Computed values

crystal	space group	system	theory	remark	result
GaLu5S9	No. 2	vacancy on the S sublattice, site multiplicity 2, Wyckoff letter i, coordinates 0.09, 0.98, 0.81	DD-RSH-CAM	further charges may be stable	transition level above valence band (+2/+1) 2.13 eV; transition level below conduction band (+2/+1) 1.17 eV; transition level above valence band (+1/0) 2.80 eV; transition level below conduction band (+1/0) 0.50 eV
LaNbO4	I41/a	W on Nb's site	DD-RSH-CAM	-	transition level above valence band (+1/0) 4.87 eV; transition level below conduction band (+1/0) 2.18 eV
CuPdSbS3	P212121	Pd on Sb's site	DD-RSH-CAM	-	transition level above valence band (0/-1) 0.34 eV; transition level below conduction band (0/-1) 1.08 eV
AsBa2Li2Sb	No. 187	vacancy on the As sublattice	r2SCAN+rVV10 with HSE06 band edges	-	transition level above valence band (+2/+1) 0.45 eV; transition level below conduction band (+2/+1) 0.89 eV; transition level above valence band (+1/0) 1.21 eV; transition level below conduction band (+1/0) 0.13 eV
h-boron nitride	-	Zn in an interstitial position	HSE06	-	transition level above valence band (+2/+1) 2.33 eV; transition level below conduction band (+2/+1) 3.19 eV; transition level above valence band (+1/0) 2.93 eV; transition level below conduction band (+1/0) 2.59 eV; transition level above valence band (0/-1) 5.37 eV; transition level below conduction band (0/-1) 0.15 eV
BiRhSe	P213	I on Se's site	r2SCAN with HSE06 band edges	further charges may be stable	transition level above valence band (+1/0) 0.68 eV; transition level below conduction band (+1/0) 0.02 eV
AlN (aluminum nitride)	-	Na substitutional on Al	DD-RSH-CAM	-	transition level above valence band (-1/-2) 2.60 eV; transition level below conduction band (-1/-2) 3.87 eV
CuMgP	No. 62	Mg self-interstitial	HSE06	further charges may be stable	transition level above valence band (+2/+1) 0.46 eV; transition level below conduction band (+2/+1) 0.04 eV; transition level above valence band (+1/0) 0.49 eV; transition level below conduction band (+1/0) 0.00 eV
amorphous SnO2	-	H substitutional on O, mean of the individual site values	HSE06	this method failed its lab check; a learned potential made the glass; only 2 of 6 sites gave a value	transition level above valence band (+1/-1) 2.87 eV; transition level below conduction band (+1/-1) -0.63 eV
Mg3TeO6	R3	Mg vacancy, site 3a at 0 0 0.49	HSE06	-	transition level above valence band (-1/-2) 1.76 eV; transition level below conduction band (-1/-2) 3.28 eV
Ruddlesden-Popper Ba2S4Zr	-	vacancy on the Zr sublattice	HSE06	The perfect crystal gains by a distortion that a defect or a carrier set off in another calculation, so it is probably unstable at 0 K, and these numbers are for the undistorted form	transition level above valence band (+2/0) 1.15 eV; transition level below conduction band (+2/0) 0.20 eV
AsBiCa2O6	No. 36	Sn substitutional on Bi	DD-RSH-CAM	-	transition level above valence band (+1/0) 2.91 eV; transition level below conduction band (+1/0) 2.90 eV; transition level above valence band (0/-1) 3.29 eV; transition level below conduction band (0/-1) 2.52 eV
amorphous Ta2O5	-	S substitutional on O, mean of the individual site values	r2SCAN	the same calculation in HSE06 failed its lab check; a learned potential made the glass	transition level above valence band (+2/+1) 1.87 eV; transition level above valence band (+1/0) 1.17 eV; transition level above valence band (0/-1) 3.67 eV; transition level above valence band (+2/0) 1.52 eV
kawazulite (Bi2SeTe2)	-	Pb substitutional on Bi	r2SCAN+rVV10 with HSE06 band edges	-	transition level above valence band (0/-1) 0.00 eV; transition level below conduction band (0/-1) 0.70 eV
CdMg6O8Zn	No. 123	N substitutional on O, Wyck. 2f, x/a = 0, y/b = 0.5, z/c = 0	r2SCAN with HSE06 band edges	-	transition level above valence band (0/-1) 1.14 eV; transition level below conduction band (0/-1) 1.83 eV
Cu2Ga2SSe3	No. 5	Ga antisite on the Cu site	r2SCAN with HSE06 band edges	further charges may be stable	transition level above valence band (+2/0) 1.16 eV; transition level below conduction band (+2/0) 0.38 eV